[DFT (r2SCAN)] half-Heusler SnPtTh: Fröhlich coupling constant α for holes = 0.094, binding energy of the hole polaron = 1.4 meV, hole polaron effective mass = 0.49 m₀, averaged LO-phonon energy E_LO = 15 meV